{"compound": "ScPt2Sn2", "space_group": "P21/m, #11", "method": "DFT-r2SCAN", "magnetization M [Bohr magnetons per atom]": 0.00}
{"compound": "LiVCl3", "space_group": "P63/mmc", "method": "r²SCAN+U+rVV10", "magnetization M [Bohr magnetons per atom]": 0.00}
{"compound": "rubidium hexafluorotantalate", "space_group": "F-43m, #216", "method": "DFT-PBE", "magnetization M [Bohr magnetons per atom]": 0.00}
{"compound": "BaNi6Sb2", "space_group": "Cmcm", "method": "DFT-r2SCAN", "magnetization M [Bohr magnetons per atom]": 0.22}
{"compound": "NaCuH2", "space_group": "I-42d, #122", "method": "DFT-r2SCAN", "magnetization M [Bohr magnetons per atom]": 0.00}
{"compound": "ThPt2B2C", "space_group": "I4/mmm, #139", "method": "DFT-r2SCAN", "magnetization M [Bohr magnetons per atom]": 0.00}
{"compound": "nitronium nitrate (dinitrogen pentoxide)", "method": "r²SCAN+D4", "magnetization M [Bohr magnetons per atom]": 0.00}
{"compound": "sulvanite Cu3NbTe4", "space_group": "P-43m, #215", "method": "r²SCAN+rVV10", "magnetization M [Bohr magnetons per atom]": 0.00}
{"compound": "CeCu2P2", "space_group": "I4/mmm, #139", "method": "DFT-PBE", "magnetization M [Bohr magnetons per atom]": 0.00}
{"compound": "NaAgAl2Se4", "space_group": "I-4, #82", "method": "r²SCAN+rVV10", "magnetization M [Bohr magnetons per atom]": 0.00}
{"compound": "potassium ruthenate", "space_group": "Pnma, #62", "method": "DFT-r2SCAN", "magnetization M [Bohr magnetons per atom]": 0.00}
{"compound": "hafnium carbodiimide", "space_group": "C2/c, #15", "method": "DFT-r2SCAN", "magnetization M [Bohr magnetons per atom]": 0.00}